Simulation summary

r2SCAN+rVV10 run on Ca5Cu2O4Cl6 (I4/mmm) finished: density = 3.15 g/cm³, energy above competing phases = 50 meV/atom, cohesive energy = 4.70 eV/atom
DFT-HSE06 run on BN (Fmm2), +2.4% uniaxial strain along [100], other dimensions held finished: calculated band gap = 4.66 eV [expt.: unstrained BN (hexagonal, P63/mmc): band gap = 5.97 eV (bulk)]
vdW-DF-C09 run on Ti2SnSiO8 (Pmmm), at 4 GPa finished: hole mass (harmonic mean over directions) = 1.818 m_e
DFT-PBEsol run on Ti2AlN (P63/mmc), at 15 GPa finished: lattice constant a = 2.890 Å, lattice constant c = 13.19 Å, density = 4.762 g/cm³, mean distance to the nearest neighbour = 2.199 Å, shortest distance from Ti to its first shell of neighbours = 2.025 Å, longest distance from Ti to its first shell of neighbours = 2.025 Å [expt.: Ti2AlN (H phase, P63/mmc) at ambient pressure: a = 2.989, c = 13.614 Å (298 K); Ti2AlN (hexagonal H phase, P63/mmc) at ambient pressure: density = 4.31 g/cm³ (298 K, calculated from lattice parameters)]
DFT (LDA) run on TaCl2I2 (Immm) finished: calculated smallest direct gap = 0.962 eV
PBEsol+DMFT at 600 K with a fixed double counting, paramagnetic run on MoMnSi (Cmcm), double counting: fixed, kelvin: 600 finished: paramagnet's gap by DMFT = 0.0 eV, mass enhancement by DMFT = 1.9, electronic heat capacity coefficient γ by DMFT, per formula unit = 16.0 mJ/(mol K²), paramagnet's largest lasting local moment along one axis by DMFT = 1.0 μB, largest instantaneous local moment along one axis by DMFT = 2.16 μB
r2SCAN+rVV10 run on orthorhombic K2HfO3 (No. 36) (remark: without LO-TO splitting) finished: top optical phonon = 739 cm⁻¹
LAK run on beta-PbO2 finished: energy of formation = -1.02 eV per atom [expt.: formation enthalpy = -277.4 kJ/mol (plattnerite, 298.15 K)]
DFT-PBE run on La2MoO5 (I4/m) finished: energy of formation = -2.89 eV per atom
r2SCAN+rVV10 run on matlockite-type PbBrF finished: lowest optical vibration at Γ = 44 cm⁻¹, highest vibration at Γ, with the longitudinal shift = 346 cm⁻¹, least principal static permittivity = 21.35
DFT-r2SCAN run on Ag (Fm-3m), -3% biaxial strain in the (001) plane finished: resistivity from phonons at 300 K (in the basal plane) = 1.671 μΩ cm, resistivity from phonons at 300 K (along c) = 1.731 μΩ cm, electron-phonon coupling constant λ = 0.136, electrons' mean free path at 300 K = 51.57 nm [expt.: unstrained Ag (Fm-3m): resistivity = 1.63 μΩ cm (293 K), electron–phonon coupling constant = 0.1 (point-contact (transport-like) lambda, free-electron model, point-contact spectroscopy); unstrained Ag (fcc, Fm-3m): resistivity = 1.62 μΩ cm (293 K)]
PBE+D3(BJ) run on monoclinic ZrSnSe4 (No. 10), ultrathin sheet, 3 monolayers finished: cleavage energy = 0.43 J/m²